Computed values

r2SCAN meta-GGA predicts that keatite (SiO₂) has a magnetic moment of 0.00 μB/formula unit.